Crystal, Space group, Theory, Result
titanium indium nitride (Ti₃InN), "Pmmm, no. 47", PBEsol, polycrystalline longitudinal sound velocity 5.938 km/s; S-wave velocity of the polycrystalline material 3.108 km/s; elastic Debye temperature θD 422.6 K
yttrium platinum boride (YPtB), "P2₁3, no. 198", r2SCAN, crystallographic density Dx 9.84 g/cc; E_coh per atom 6.28 eV/atom; DOS(EF) 0.311 per eV per atom